{"compound": "hocartite (Ag₂FeSnS₄)", "method": "hybrid DFT (HSE06)", "calculated Eg (direct) [eV]": 1.71, "bandgap calculated with spin–orbit coupling (SOC) [eV]": 1.70}
{"compound": "CaFe2O4-type SrY₂O₄(100) surface", "system": "a half layer of Sr termination above O, O, Y₂O, O, O, Y₂O, O, O, 2 Sr and O", "method": "DFT (r2SCAN)", "bulk CBM minus lowest unoccupied surface-state energy [eV]": 1.24, "mean in-plane tensile surface stress [N/m]": -0.5}
{"compound": "NbNiRhAl₃", "space_group": "I4/mmm", "method": "r²SCAN+rVV10", "calculated Eg [eV]": 0.0}
{"compound": "CaRhIr₂Al₄", "space_group": "R-3m", "method": "DFT (r2SCAN)", "ε2^inter(0.5 eV)": 33, "ε2^inter(0.75 eV)": 38, "ε2^inter(1 eV)": 20, "ε2^inter(1.25 eV)": 20, "ε2^inter(1.5 eV)": 21, "ε2^inter(2 eV)": 20}
{"compound": "Tc₂N", "space_group": "P6₃/mmc", "method": "DFT (r2SCAN)", "mean atoms-in-molecules (AIM) basin volume for Tc [Å^3]": 12.5, "mean atoms-in-molecules (AIM) basin volume for N [Å^3]": 8.4}
{"compound": "Ca2Zn4Ga3Sn", "space_group": "P-4m2", "method": "DFT (r2SCAN)", "mean atoms-in-molecules (AIM) basin volume for Ca [Å^3]": 14.8, "mean atoms-in-molecules (AIM) basin volume for Zn [Å^3]": 19.1, "mean atoms-in-molecules (AIM) basin volume for Ga [Å^3]": 22.0, "mean atoms-in-molecules (AIM) basin volume for Sn [Å^3]": 26.4}
{"compound": "AgH4F5", "space_group": "I41/a", "method": "DFT (r2SCAN)", "heat of formation [eV per atom]": -1.6}
{"compound": "URu₂Si₂", "space_group": "I4/mmm", "method": "r²SCAN+D4", "remark": "the same as without the splitting, since it is a metal in r²SCAN+D4", "frequency of the highest optical mode at Γ with LO–TO splitting [cm⁻¹]": 426}
{"compound": "Pt₂CuZn", "space_group": "Pmm2", "method": "rMS-RPBEl", "calculated Eg [eV]": 0.0}
{"compound": "Cu2AsSe4", "space_group": "P-42m", "method": "DFT (r2SCAN)", "reflection dip wavelength λ_dip [nm]": 530, "reflectance at the dip minimum [%]": 21}
{"compound": "RbBi(SeO₄)₂", "space_group": "P-3", "method": "r²SCAN shifted to the HSE06 gap+SOC", "energy at which direct absorption first reaches 1 per micrometre [eV]": 4.45, "calculated blueshift of the absorption onset from the bandgap [eV]": 0.06, "energy at which direct absorption first reaches 10 per micrometre [eV]": 4.54, "direct-transition absorption coefficient α(589 nm) [per μm]": 0.00, "ideal solar cell efficiency for a 0.5 μm thick absorber with direct absorption only [%]": 0.0}
{"compound": "CoPtSn₄", "space_group": "R-3m", "method": "DFT (r2SCAN)", "heat of formation [eV per atom]": -0.2}
{"compound": "CsF₃", "space_group": "R-3m", "method": "DFT (r2SCAN)", "heat of formation [eV per atom]": -1.6}
{"compound": "Hf₂V₄Fe₃C₃", "space_group": "C2/c", "method": "DFT (r2SCAN)", "magnitude of the V spin magnetic moment with spin-orbit coupling [μ_B]": 0.24, "magnitude of the Fe spin magnetic moment with spin-orbit coupling [μ_B]": 2.56}
{"compound": "MnIn₂SeS₃", "space_group": "P1", "method": "r²SCAN+rVV10", "elastic tensor component C44 [GPa]": 25.3, "elastic tensor component C55 [GPa]": 25.6, "elastic tensor component C66 [GPa]": 25.8, "elastic tensor component C14 [GPa]": 0.4, "elastic tensor component C15 [GPa]": -2.3, "elastic tensor component C16 [GPa]": 2.6}
{"compound": "IrV₂O₇", "space_group": "Pnna", "method": "r²SCAN+rVV10", "volume per atom [A^3/atom]": 10}
{"compound": "ordered Mg₀.₂Cd₀.₈Se₀.₄Te₀.₆", "space_group": "R3m", "method": "DFT (r2SCAN)", "volume per atom [A^3/atom]": 32}
{"compound": "CaIrGaAl₃", "space_group": "Pmma", "method": "DFT (r2SCAN)", "Al 3p electron count per atom (filled states)": 2.2, "Al 3p-band center vs. EF (occupied states) [eV]": -3.30}
{"compound": "NaCl-type KI", "method": "DFT (PBE)", "heat of formation [eV per atom]": -1.5, "observed": "formation enthalpy -327.9 kJ/mol, or -1.699 eV/atom (298 K)"}
{"compound": "ordered BeSn₀.₅Si₀.₅As₂", "space_group": "I-4", "method": "DFT (r2SCAN)", "highest phonon frequency ω_max [cm⁻¹]": 552, "highest Γ-point LO phonon wavenumber [cm⁻¹]": 552, "⟨ωph⟩ [cm⁻¹]": 268, "Debye temperature from the mean phonon frequency [K]": 514, "largest frequency gap in the phonon band structure [cm⁻¹]": 108, "E_ZPE [meV per atom]": 49.8}
{"compound": "ordered CdTe₀.₂Se₀.₈", "space_group": "P3m1", "method": "r²SCAN+rVV10 and r²SCAN", "Fröhlich α (electrons)": 0.355, "binding energy of the electron polaron [meV]": 8.7, "polaron mass for electrons [mₑ]": 0.10}
{"compound": "Sc₆Rh₁₆Si₇", "space_group": "Fm-3m", "method": "DFT (r2SCAN)", "volume per atom [A^3/atom]": 15}
{"compound": "La₃CSe₂", "space_group": "Fddd", "method": "r²SCAN+rVV10", "mean atoms-in-molecules (AIM) basin volume for La [Å^3]": 22.5, "mean atoms-in-molecules (AIM) basin volume for C [Å^3]": 22.6, "mean atoms-in-molecules (AIM) basin volume for Se [Å^3]": 32.1}
{"compound": "ordered Rb₁.₅K₀.₅F₃", "space_group": "C2/m", "method": "DFT (r2SCAN)", "splitting between the top valence band and the next same-spin band [eV]": 0.05}